{"compound": "In1 Ni2 Y6", "space_group": "Immm", "method": "r2SCAN", "Re εr at 633 nm wavelength": -5.1, "imaginary dielectric function ε2(633 nm)": 17}
{"compound": "C1 In1 Ti2", "space_group": "P6₃/mmc", "method": "r2SCAN", "Re εr at 633 nm wavelength": 6.8, "imaginary dielectric function ε2(633 nm)": 23}